DFT results

- Ba2Hg3 [Immm]: r²SCAN+rVV10 ΔHf -0.53 eV/atom
- SrLuNi₃Si₅ [Ima2]: DFT (PBE) mass density 6.19 g/cc, energy above the convex hull of competing phases 20 meV/atom, cohesive energy of the solid 4.90 eV/atom, density of states at the Fermi energy 0.24 per eV per atom
- Tl₃Cu₂Se₃ [P4mm]: linear response in PBEsol electron-phonon interaction constant λ 0.24
- RbKGa₃ [I4/mmm]: DFT (r2SCAN) ΔHf -0.21 eV/atom
- La₃Al [Pm-3m]: PBEsol with the coupling to phonons γ 33.50 mJ/(mol K²)
- MoVS₄ [Pmma], two-dimensional (2D) nanosheet, 2 layers thick: PBE+D3(BJ) cleavage energy 0.60 J/m2
- SrCu [Cmcm]: DFT (PBEsol) mass density 4.65 g/cc, density of states at the Fermi energy 0.57 per eV per atom
- ScGaAl2N4 [P-42m]: DFT (PBEsol) lowest ω_opt(Γ) (< 0 if imaginary) 206.5 cm-1, average high-frequency dielectric constant 5.707, zero-frequency electronic refractive index (directional average) 2.389, refractive index difference ne − no 0.015
- Na₅Ge(PO₄)₃ [R32]: r²SCAN, of the electrons alone, at long wavelengths refractive index (RI) 1.580, Δn 0.009
- tetragonal ZrO₂: hybrid DFT (HSE06) calculated bandgap energy 5.68 eV; vs experimental value: band gap 5.8 eV (tetragonal)
- (SeOCl₂)₂(Cl₂) [P-1]: r²SCAN+D4 ΔHf -0.49 eV/atom
- β-cristobalite SiO₂ [I-42d], biaxial ε∥ = +2%, (001) plane: DFT (PBEsol) hole eff. mass (directional harmonic avg.) 2.544 m_0, E_strained − E_unstrained 1.027 meV/atom, mean in-plane stress σ∥ (positive = tensile) 0.753 GPa
- La₂In₂Te [P6₃/mmc]: r²SCAN+rVV10 mass density 6.59 g/cc, energy above the convex hull of competing phases -1 meV/atom, cohesive energy of the solid 4.39 eV/atom, density of states at the Fermi energy 0.15 per eV per atom
- KPtC3Sb [P-3m1]: DFT (r2SCAN) ΔHf -0.24 eV/atom
- SeF₄ [P2₁2₁2₁]: hybrid DFT (HSE06) calculated bandgap energy 5.51 eV
- Nb₄Ru₂CN [P-3m1]: RPBE DOS near EF (about ±0.2 eV) 0.727 states/eV per atom
- NiTeO4 [P21/c]: r²SCAN+U+rVV10 max. atomic moment 1.71 Bohr magnetons, saturation magnetic polarisation Js 0.00 T, lowest energy among non-FM spin configurations, referenced to FM -17 meV per magnetic atom
- LaYO₃ [P3m1]: SCAN average volume per atom 14.9 Å3/atom
- ScPt₂ [Fd-3m]: DFT (LDA) DOS near EF (about ±0.2 eV) 0.811 states/eV per atom, isotropic shear modulus μ (Hill approximation) 98.95 GPa, Young's modulus E in the Hill approximation 257.9 GPa, second-order elastic constant C11 313.3 GPa, second-order elastic constant C12 170.6 GPa, second-order elastic constant C44 123.2 GPa
- Mg₆Ta₂SiC [P3m1]: r²SCAN, for the best-conducting or the mean polarisation Epl of the lowest plasmon mode (best-conducting or average polarization) 15.44 eV
- Ta₃O₆N [Cc]: DFT (r2SCAN) electronic dielectric constant 5.94, lowest optical phonon frequency at Γ 62 cm-1, maximum zone-center phonon frequency with LO-TO splitting 976 cm-1
- KN₃ [C2/m], start: r²SCAN: G₀W₀@r²SCAN lowest direct QP gap from one-shot GW starting from r2SCAN 7.73 eV, G₀W₀/r²SCAN gap difference Eg(direct) − Eg(fundamental) 0.00 eV
- Zn2SeTe [P-4m2]: DFT (PBEsol) bulk elastic modulus 58 GPa
- Cs₂PdCl₄ [C2/m]: HSEsol ΔHf -1.57 eV/atom